Simulation summary

Ru2Ir [P-3m1] | PET-OMAD-S (machine-learned potential) | third-law entropy at 298.15 K: 93.69 J/(mol K)
trigonal Ga2PAs [P3m1, #156] | PET-OMAD-S (machine-learned potential) | third-law entropy at 298.15 K: 122.84 J/(mol K)
trigonal AgPt [P-3m1, #164] | PBEsol | third-law entropy at 298.15 K: 81.46 J/(mol K)
tetragonal Lu2VPO8 [I-4m2, #119] | PBEsol | third-law entropy at 298.15 K: 223.6 J/(mol K) | polarization-averaged long-wavelength refractive index: 1.993 | signed birefringence (nε − nω): 0.169
cassiterite (tin(IV) oxide) (SnO2), relaxed from the Pnnm structure | PET-OMAD-S (machine-learned potential) | third-law entropy at 298.15 K: 57.03 J/(mol K) [experimental value: standard entropy 49 J/(mol K) (298 K)]
rhombohedral NaTlO2 [R-3m, #166] | PET-OMAD-S (machine-learned potential) | third-law entropy at 298.15 K: 109.48 J/(mol K)
zhangpeishanite (BaFCl), at a pressure of 1.5 GPa | PET-OMAD-S (machine-learned potential) | third-law entropy at 298.15 K: 104.97 J/(mol K)
wurtzite aluminium antimonide (AlSb) | PBEsol | third-law entropy at 298.15 K: 67.12 J/(mol K) [experimental value: AlSb (cubic, F-43m): standard entropy 64.9 J/(mol K) (298 K)]
hexagonal CuPt [P-6m2, #187] | PBEsol | third-law entropy at 298.15 K: 74.40 J/(mol K)